Antisite Zr on the Ti sublattice in ordered Zr0.75Ti0.25O2 [I-42m] was studied in HSE, where its (2+/0) CTL above the VBM equals 0.96 eV and its (2+/0) CTL below the CBM equals 4.17 eV.
The Li vacancy in Cs2LiAl3F12 [R-3m] was studied in DD-RSH-CAM (remark: further charges may be stable), where its (+/-) CTL above the VBM equals 4.07 eV and its (+/-) CTL below the CBM equals 9.95 eV.
Within DD-RSH-CAM, a Nb-for-Ti substitution in Zn2TiO4 (dizinc titanate) [P4322] (remark: further charges may be stable) is found to have a (+/0) CTL above the VBM of 4.44 eV and a (+/0) CTL below the CBM of 1.19 eV.
A C-for-Si substitution in β-trisilicon tetranitride was studied in r2SCAN with HSE06 band edges, where its (+/0) CTL above the VBM equals 0.40 eV, its (+/0) CTL below the CBM equals 5.37 eV, its (0/-) CTL above the VBM equals 4.22 eV, its (0/-) CTL below the CBM equals 1.55 eV, its (-/2-) CTL above the VBM equals 4.36 eV and its (-/2-) CTL below the CBM equals 1.41 eV.
Within HSE, an Al-for-Si substitution in Ru2HfSi [Fm-3m] is found to have a (0/-) CTL above the VBM of 0.00 eV and a (0/-) CTL below the CBM of 0.84 eV.
Within HSE, the Al vacancy in ordered Sc0.25Al0.75N [Cm] (2a (0.24, 0, 0.9)) is found to have a (2-/3-) CTL above the VBM of 2.66 eV and a (2-/3-) CTL below the CBM of 2.36 eV.
Within r²SCAN, Al on Si's site in ZrSiO4 [I41/amd] is found to have a (0/-) CTL above the VBM of 0.11 eV.
Antisite Sb on the Se sublattice in orthorhombic diantimony triselenide (on the 4c site with fractional coordinates (0.37, 0.25, 0.55)) was studied in r2SCAN+rVV10 with HSE06 band edges, where its (+/-) CTL above the VBM equals 0.73 eV and its (+/-) CTL below the CBM equals 0.68 eV.
Within HSE, antisite O on the F sublattice in rhombohedral yttrium oxide fluoride (remark: further charges may be stable) is found to have a (2+/+) CTL above the VBM of 0.66 eV, a (2+/+) CTL below the CBM of 5.98 eV, a (+/-) CTL above the VBM of 1.62 eV and a (+/-) CTL below the CBM of 5.02 eV.
Within r2SCAN+rVV10 with HSE06 band edges, Ge on As's site in RbMgAsI6 [P312] is found to have a (0/-) CTL above the VBM of 1.53 eV and a (0/-) CTL below the CBM of 1.69 eV.
Within r2SCAN with HSE06 band edges, a N-for-O substitution in Y3BiO7 [P-1] (site multiplicity 2, Wyckoff letter i, coordinates 0.3, 0.07, 0.51) is found to have a (3+/+) CTL above the VBM of 1.19 eV and a (3+/+) CTL below the CBM of 1.86 eV.
Within DD-RSH-CAM, F vacancy in C8H4F3N [P21/c] (site 4e at 0.2 0.61 0.25) is found to have a (+/0) CTL above the VBM of 2.27 eV, a (+/0) CTL below the CBM of 4.42 eV, a (0/-) CTL above the VBM of 5.59 eV and a (0/-) CTL below the CBM of 1.10 eV.
A F-for-O substitution paired with the Ga vacancy in β-gallium sesquioxide was studied in PBE0, where its (+/0) CTL above the VBM equals 1.39 eV, its (0/-) CTL above the VBM equals 1.58 eV and its (-/2-) CTL above the VBM equals 2.49 eV.
Within HSE, an interstitial H atom in Sb2(SO4)3 (antimonous sulfate) [P21/c] (remark: further charges may be stable) is found to have a (+/-) CTL above the VBM of 3.57 eV and a (+/-) CTL below the CBM of 2.01 eV.
Within HSE, a Li-for-Zn substitution in BeZnSn2As4 [I-4] is found to have a (0/-) CTL above the VBM of 0.03 eV and a (0/-) CTL below the CBM of 1.12 eV.
Within r2SCAN+rVV10 with HSE06 band edges, a Li-for-Hg substitution in ordered Hg0.25Cd0.75S [P-43m] is found to have a (+/0) CTL above the VBM of 0.07 eV, a (+/0) CTL below the CBM of 1.59 eV, a (0/-) CTL above the VBM of 0.08 eV and a (0/-) CTL below the CBM of 1.58 eV.